## InB7N8 (Amm2)
rev-vdW-DF2 results
cell volume V: 320.5 Å³
number of formula units Z: 2

## intermetallic Am$_2$CrGa$_6$ (Fm$\bar{3}$m, cubic)
r²SCAN results
cell volume V: 706.7 Å³
number of formula units Z: 4
volume per atom: 19.63 Å³

## intermetallic WRu$_2$Ag (Fm$\bar{3}$m, cubic)
PBEsol results
conventional cell volume (16 atoms): 234.6 Å³

## aluminum tungsten nitride (AlWN$_3$) (Pmc2$_1$, orthorhombic)
PBEsol results
unit-cell volume: 123.7 Å³
number of atoms in the cell: 10

## intermetallic TaFeNi$_2$ (P4/mmm, tetragonal)
SevenNet-l3i5 (machine-learned potential) results
volume of the unit cell (Z = 1): 50.18 Å³

## Ge1 Pt3 Si2 Ti3 (Imm2, orthorhombic)
r²SCAN results
unit cell volume (18 atoms): 307.1 Å³

## calcium gallium germanide (Ca$_3$Ga$_4$Ge$_2$) (C2/m, monoclinic)
r²SCAN results
conventional cell volume (18 atoms): 404.1 Å³
volume per atom: 22.45 Å³

## intermetallic Cd$_2$YAg (Imm2, orthorhombic)
HSE06 results
conventional cell volume (8 atoms): 176.0 Å³

## FeTaNb2O6F6 (R-3)
r²SCAN+U+rVV10 results
unit-cell volume (hexagonal axes): 650.4 Å³
number of atoms in the cell: 48

## HfZrS4 (P-3m1)
r²SCAN+rVV10 results
cell volume V (6 atoms): 135.2 Å³

## B1 Lu1 N1 (Cmcm, orthorhombic)
PBE results
volume of the conventional unit cell (Z = 4): 132.5 Å³

## cesium cadmium gold sulfide (CsCdAuS$_2$) (Cmme, orthorhombic)
r²SCAN results
volume of the unit cell (Z = 4): 578.0 Å³

## Cu2HgSiTe2S2 (C2)
HSE06 results
unit cell volume (16 atoms): 377.3 Å³

## Ga2 S1 Si1 (I$\bar{4}$2d, tetragonal)
r²SCAN results
conventional cell volume (Z = 4): 344.3 Å³
volume per atom: 21.52 Å³

## Pb2 S1 Se1 (R$\bar{3}$m, rhombohedral)
LDA results
unit cell volume (hexagonal axes, 12 atoms): 313.5 Å³
volume per atom: 26.13 Å³

## Ba1 Ge2 Mg1 O8 Sr2 (P$\bar{3}$m1, trigonal)
r²SCAN results
unit cell volume (14 atoms): 194.5 Å³
volume per atom: 13.90 Å³

## InGaAl2N4 (Pm)
BLYP results
volume of the conventional unit cell: 101.4 Å³
number of formula units Z: 1
volume per atom: 12.68 Å³

## Li2 Na2 P2 S6 (C2/m, monoclinic)
r²SCAN results
unit-cell volume (24 atoms): 508.6 Å³
volume per atom: 21.19 Å³

## B2 yttrium antimonide
MS2 results
conventional cell volume: 53.37 Å³
number of atoms in the cell: 2

## lutetium scandium nitride (LuSc$_5$N$_6$) (P$\bar{3}$m1, trigonal)
r²SCAN results
cell volume V: 140.3 Å³
number of formula units Z: 1

## As4 Ga5 N1 (R3m, rhombohedral)
LDA results
cell volume V (hexagonal axes): 606.7 Å³
number of formula units Z: 3

## Ba2Rh2Sn2N (C2/m)
r²SCAN results
cell volume: 359.0 Å³
number of atoms in the cell: 14

## tungsten molybdenum oxide (W$_3$Mo$_2$O$_{15}$) (P2$_1$/m, monoclinic)
r²SCAN+rVV10 results
cell volume V: 491.2 Å³
number of formula units Z: 2

## cadmium magnesium oxide (Cd$_3$MgO) (Pm$\bar{3}$m, cubic)
MACE-MPA-0 (machine-learned potential) results
volume of the conventional unit cell (Z = 1): 78.69 Å³